Simulation summary

With r²SCAN, we obtain for Ga2AlN2Sb (#8) a conventional cell volume of 181.6 Å³, a number of formula units Z of 2 and a volume per atom of 15.13 Å³. With GGA-PBEsol, we obtain for Rb2SrOsO6 (#225) a unit cell volume of 640.1 Å³ and a number of formula units Z of 4. Calculations on YbGd2In3 (#164) with r²SCAN yield a unit cell volume of 161.9 Å³, a number of atoms in the cell of 6 and a volume per atom of 26.99 Å³. Calculations on Cu12Sb4S13 tetrahedrite with r²SCAN0 yield a conventional cell volume of 1108 Å³ and a number of formula units Z of 2.